{"compound": "RuFeLa₂As₂O₂", "space_group": "P4̄m2", "method": "r2SCAN meta-GGA", "oxygen 2p occupation number per atom": 4.7, "occupied O 2p band center relative to the Fermi level [eV]": -4.27}
{"compound": "Co2Ni5Ir2", "space_group": "P-1", "method": "r2SCAN meta-GGA", "mean net atomic charge of Co from Bader analysis [e]": 0.34, "mean net atomic charge of Ni from Bader analysis [e]": 0.07, "mean net atomic charge of Ir from Bader analysis [e]": -0.51}
{"compound": "germanium(IV) selenide", "space_group": "Ibam", "method": "r2SCAN+rVV10", "vibrational free energy at 50 K [meV atom⁻¹]": 28, "vibrational free energy at 100 K [meV atom⁻¹]": 21, "vibrational free energy at 200 K [meV atom⁻¹]": -3, "vibrational free energy at 298 K [meV atom⁻¹]": -39, "vibrational free energy at 600 K [meV atom⁻¹]": -191, "vibrational free energy at 1000 K [meV atom⁻¹]": -451}
{"compound": "InB₄NAs₄", "space_group": "R3m", "system": "-2.4% equibiaxial strain in (101̄0)", "method": "MACE-MPA-0 (machine-learned potential)", "lowest Γ-point phonon frequency excluding acoustic modes (imaginary reported as negative) [cm^-1]": 41.81}